Q: What does HSE06 give for AuMnNi4 in P-1, no. 2 (remark: not the ground state)?
A: The net magnetic moment is 2.65 μB/formula unit.

Task: estimate the r2SCAN result for Ra6IrPt2 in C2/m.
Answer: magnetic moment 0.00 μB/formula unit

Task: estimate the LDA result for Cu2NiPt in F-43m, no. 216.
Answer: net magnetisation per formula unit 0.00 Bohr magnetons

Q: What does r2SCAN give for ScMnGa in Imma?
A: The net magnetic moment is 0.00 μB per formula unit.

Task: estimate the r2SCAN+rVV10 result for penroseite (NiSe2).
Answer: net moment 0.00 μB/formula unit

Task: estimate the r2SCAN result for GdV3O6 in P212121.
Answer: magnetic moment 2.5 μB/formula unit

Task: estimate the PBEsol result for Fe10GaSn5 in Immm (remark: another spin order may be lower).
Answer: total spin moment 20.19 μB per formula unit

Q: What does HSE06 give for Tl2Si2O5 in Fm-3m?
A: The total magnetic moment is 0.00 μB/formula unit.

Task: estimate the r2SCAN result for Au5C4Ta6 in P3m1, no. 156.
Answer: total magnetic moment 0.00 μB per formula unit

Q: What does RPBE give for L10 NiPt?
A: The net moment is 1.14 μB/formula unit.

Task: estimate the r2SCAN+U result for Ni3As4O8 in P-421c.
Answer: total magnetic moment 0.00 μB per formula unit

Q: What does r2SCAN give for Mn8WZr3 in P1, no. 1?
A: The total magnetic moment per formula unit is 0.45 μB.

Task: estimate the HSE06 result for PbMg2F6 in P4/mmm.
Answer: total magnetic moment 0.00 μB/formula unit

Task: estimate the r2SCAN result for BH3Na in P63mc, no. 186.
Answer: magnetic moment per formula unit 0.00 μB

Task: estimate the TM result for Co4NbRu in F-43m, no. 216.
Answer: net magnetic moment 6.43 μB/formula unit

Q: What does MS2 give for cubic FeO3Sr?
A: The magnetic moment is 3.49 μB per formula unit.